DFT results

Nd2Pt2O7 (Fd-3m) (temperature: 300, mass of: Pt, mass: 72.6) was studied in Boltzmann equation in the hybrid HSE06, with Pt's mass set to 72.6, where its direction-averaged lattice thermal conductivity κ_lat at room temperature from the HSE06 phonon BTE with one element's atomic mass altered equals 11.55 W m⁻¹ K⁻¹, its largest principal value of the HSE06 BTE lattice thermal conductivity tensor at room temperature after mass substitution on one element equals 11.55 W m⁻¹ K⁻¹, its smallest eigenvalue of κ_lat (HSE06, phonon BTE, T = 300 K, one element's mass altered) equals 11.55 W m⁻¹ K⁻¹, its ratio of maximum to minimum directional lattice thermal conductivity at room temperature from the Boltzmann transport equation with HSE06 and a modified atomic mass for one element equals 1.00, its isotopically pure κ_lat at room temperature (orientational average, phonon BTE, HSE06, mass substitution on one element) equals 11.71 W m⁻¹ K⁻¹ and its phonon ⟨Γ/ω⟩ at room temperature (HSE06, BTE, modified mass for one element) equals 1.47 %.